compound & functional & remark & vibrational entropy at 300 K [k_B per atom] & zero-point energy [meV/atom] \\
\hline
amorphous B$_{20}$C$_{12}$N$_{18}$H$_{50}$ (at.%, 1.810 g/cm3) & r²SCAN+rVV10 & a learned potential made the glass; the glass is under strong stress & 0.722 & 229 \\
amorphous Al$_{0.53}$Mg$_{0.47}$O$_{1.102}$N$_{0.109}$ & r²SCAN+rVV10 & a learned potential made the glass & 1.76 & 83.8 \\
amorphous Fe$_{54}$Co$_{24}$B$_{22}$ & DFT (r2SCAN) & a learned potential made the glass & 2.96 & 50.3 \\
amorphous La$_{18.18}$Si$_{18.18}$O$_{63.64}$ (at.%) & r²SCAN+rVV10 & a learned potential made the glass & 2.37 & 79.0 \\
amorphous Si$_{0.93}$Ba$_{0.07}$O$_{0.321}$N$_{1.073}$ & r²SCAN+rVV10 & a learned potential made the glass & 1.42 & 107 \\
amorphous Hf$_{0.5}$Al$_{0.39}$Si$_{0.11}$O$_{1.475}$N$_{0.22}$ & r²SCAN+rVV10 & a learned potential made the glass & 2.04 & 80.4 \\
amorphous 51La$_2$O$_3$·49Nb$_2$O$_5$ & r²SCAN+rVV10 & a learned potential made the glass & 2.71 & 62.6 \\
amorphous (In$_2$O$_3$)$_{0.436}$(SnO$_2$)$_{0.496}$(Ga$_2$O$_3$)$_{0.068}$ & r²SCAN+rVV10 & a learned potential made the glass & 2.55 & 64.1 \\
amorphous (SnO$_2$)$_{0.55}$(ZnO)$_{0.45}$ & r²SCAN+rVV10 & a learned potential made the glass & 2.53 & 64.6 \\
amorphous 50.4Al$_2$O$_3$·49.6SiO$_2$ & r²SCAN+rVV10 & a learned potential made the glass & 1.62 & 96.1 \\
amorphous Si$_{44}$C$_{24}$N$_{32}$ (at.%, 2.489 g/cm3) & r²SCAN+rVV10 & a learned potential made the glass & 1.34 & 103 \\
amorphous Zr$_{62}$Nb$_{22}$Si$_6$P$_{10}$ & DFT (r2SCAN) & a learned potential made the glass & 4.16 & 30.7 \\
amorphous 76.8SiO$_2$·8.1P$_2$O$_5$·15.1ZrO$_2$ & r²SCAN+rVV10 & a learned potential made the glass & 1.80 & 100 \\
amorphous Si$_{48}$B$_{17}$C$_{24}$N$_{11}$ (at.%, 2.307 g/cm3) & r²SCAN+rVV10 & a learned potential made the glass & 1.54 & 96.7 \\
amorphous Ta71Ni18Ti11 & DFT (r2SCAN) & a learned potential made the glass & 4.57 & 26.3 \\
amorphous Al$_{0.6}$La$_{0.33}$Mg$_{0.07}$O$_{1.047}$N$_{0.278}$ & r²SCAN+rVV10 & a learned potential made the glass & 2.16 & 76.4 \\